First-principles data

We ran r²SCAN on Sc$_4$PS$_3$ in I4/mmm, tetragonal and found that its energy above the hull (EAH) is 0.0 meV/atom, its cohesive energy E$_c$ is 5.59 eV per atom, its N(E$_F$) is 0.40 per eV per atom, its band value of the electronic specific heat coefficient is 7.52 mJ/(mol K²) and its density is 3.54 g/cm³. When NiRhP in P-62m, hexagonal is calculated with r²SCAN, the energy above the hull (EAH) is 71 meV/atom, the cohesive energy E$_c$ is 5.13 eV per atom, the N(E$_F$) is 0.42 per eV per atom, the band value of the electronic specific heat coefficient is 2.97 mJ/(mol K²) and the density is 9.01 g/cm³. When LaYAl$_4$ in F-43m, cubic is calculated with r²SCAN, the energy above the hull (EAH) is 28 meV/atom, the cohesive energy E$_c$ is 4.27 eV per atom, the N(E$_F$) is 0.81 per eV per atom, the band value of the electronic specific heat coefficient is 11.52 mJ/(mol K²) and the density is 4.35 g/cm³. We ran r²SCAN on LaRuGa$_3$ in Pm-3m, cubic and found that its energy above the hull (EAH) is 67 meV/atom, its cohesive energy E$_c$ is 4.32 eV per atom, its N(E$_F$) is 0.49 per eV per atom, its band value of the electronic specific heat coefficient is 5.75 mJ/(mol K²) and its density is 7.85 g/cm³. We ran r²SCAN on Ba$_2$Pt$_3$AuGe$_4$ in P-4m2, tetragonal and found that its energy above the hull (EAH) is 42 meV/atom, its cohesive energy E$_c$ is 4.74 eV per atom, its N(E$_F$) is 0.49 per eV per atom, its band value of the electronic specific heat coefficient is 11.5 mJ/(mol K²), its density is 10.52 g/cm³ and its ΔH$_f$ (incl. SOC) is -0.721 eV per atom. We ran r2SCAN+rVV10 on indium dihydride (InH2) in P1, triclinic and found that its energy above the hull (EAH) is 75 meV/atom, its cohesive energy E$_c$ is 2.37 eV per atom, its N(E$_F$) is 0.17 per eV per atom, its band value of the electronic specific heat coefficient is 1.23 mJ/(mol K²) and its density is 3.65 g/cm³. We ran r²SCAN on Pd$_2$Pt$_2$Zn in Immm, orthorhombic and found that its energy above the hull (EAH) is 43 meV/atom, its cohesive energy E$_c$ is 4.48 eV per atom, its N(E$_F$) is 0.96 per eV per atom, its band value of the electronic specific heat coefficient is 11.30 mJ/(mol K²), its density is 15.04 g/cm³ and its ΔH$_f$ (incl. SOC) is -0.259 eV per atom. When CrFeNi$_2$ in I4/mmm, tetragonal is calculated with r²SCAN, the energy above the hull (EAH) is 90 meV/atom, the cohesive energy E$_c$ is 4.37 eV per atom, the N(E$_F$) is 0.42 per eV per atom, the band value of the electronic specific heat coefficient is 3.92 mJ/(mol K²) and the density is 8.19 g/cm³. We ran r²SCAN on NiInSb in F-43m, cubic and found that its energy above the hull (EAH) is 63 meV/atom, its cohesive energy E$_c$ is 3.39 eV per atom, its N(E$_F$) is 0.34 per eV per atom, its band value of the electronic specific heat coefficient is 2.43 mJ/(mol K²), its density is 8.15 g/cm³ and its ΔH$_f$ (incl. SOC) is -0.185 eV per atom. When HfCuGe$_2$ in P4/nmm, tetragonal is calculated with r²SCAN, the energy above the hull (EAH) is 0.0 meV/atom, the cohesive energy E$_c$ is 4.92 eV per atom, the N(E$_F$) is 0.36 per eV per atom, the band value of the electronic specific heat coefficient is 3.40 mJ/(mol K²), the density is 9.97 g/cm³ and the ΔH$_f$ (incl. SOC) is -0.413 eV per atom. When ScMgPtIn in F-43m, cubic is calculated with r²SCAN, the energy above the hull (EAH) is 115 meV/atom, the cohesive energy E$_c$ is 4.18 eV per atom, the N(E$_F$) is 0.49 per eV per atom, the band value of the electronic specific heat coefficient is 4.60 mJ/(mol K²), the density is 8.39 g/cm³ and the ΔH$_f$ (incl. SOC) is -0.716 eV per atom. When CrPd12Ag3 in P4/mmm is calculated with r²SCAN, the energy above the hull (EAH) is 11 meV/atom, the cohesive energy E$_c$ is 3.89 eV per atom, the N(E$_F$) is 1.22 per eV per atom, the band value of the electronic specific heat coefficient is 45.9 mJ/(mol K²) and the density is 11.24 g/cm³.